Simulation summary

According to r²SCAN, Ra3Bi2MgO9 (P-3m1) has a zz component of the Bi electric-field-gradient tensor in its principal axis system of 8.88 ×10²¹ V/m², a Bi-site field-gradient asymmetry parameter of 0.00, a magnitude of e²qQ/h at the Bi site of 90.6 MHz, a maximum bismuth nuclear quadrupole resonance (NQR) frequency of 15.1 MHz, a zz component of the Mg electric-field-gradient tensor in its principal axis system of -0.06 ×10²¹ V/m² and a Mg-site field-gradient asymmetry parameter of 0.00.
According to r²SCAN+U+rVV10, triclinic C14H26CoO20S2 (P-1, triclinic) has a zz component of the Co electric-field-gradient tensor in its principal axis system of 10.3 ×10²¹ V/m², a Co-site field-gradient asymmetry parameter of 0.56, a magnitude of e²qQ/h at the Co site of 105 MHz, a maximum cobalt nuclear quadrupole resonance (NQR) frequency of 21.7 MHz, a zz component of the S electric-field-gradient tensor in its principal axis system of -2.09 ×10²¹ V/m² and a S-site field-gradient asymmetry parameter of 0.70.
According to r²SCAN, Mg14NbSn (Amm2) has a zz component of the Nb electric-field-gradient tensor in its principal axis system of 2.92 ×10²¹ V/m², a Nb-site field-gradient asymmetry parameter of 0.13, a magnitude of e²qQ/h at the Nb site of 22.6 MHz, a maximum niobium nuclear quadrupole resonance (NQR) frequency of 3.76 MHz, a zz component of the Sn electric-field-gradient tensor in its principal axis system of -13.8 ×10²¹ V/m² and a Sn-site field-gradient asymmetry parameter of 0.42.
At the r²SCAN level, rhombohedral NaBO2 (R-3c, rhombohedral) shows a zz component of the Na electric-field-gradient tensor in its principal axis system of 0.52 ×10²¹ V/m², a Na-site field-gradient asymmetry parameter of 0.08, a magnitude of e²qQ/h at the Na site of 1.31 MHz, a maximum sodium nuclear quadrupole resonance (NQR) frequency of 0.654 MHz, a zz component of the B electric-field-gradient tensor in its principal axis system of 2.43 ×10²¹ V/m² and a B-site field-gradient asymmetry parameter of 0.79.